ZrHfSr2O6 (I4/m, No. 87) | DFT-PBEsol | cell volume V: 272.0 Å³ | number of atoms in the cell: 20 | volume per atom: 13.60 Å³